With r2SCAN, we obtain for V5Mn2Zn3 (#123) a unit-cell volume of 804.0 Å³, a number of atoms in the cell of 60 and a volume per atom of 13.40 Å³. Calculations on tellurium (Te) (#148) with PBEsol (remark: doubtful: two programs disagree under PBEsol) yield a unit-cell volume (hexagonal axes, 18 atoms) of 592.4 Å³. Calculations on Y3Au4Ga7 (#12) with r2SCAN yield a unit-cell volume (Z = 2) of 533.4 Å³. With r²SCAN+rVV10, we obtain for Ta3O7F (Cmm2) a unit-cell volume (22 atoms) of 263.8 Å³.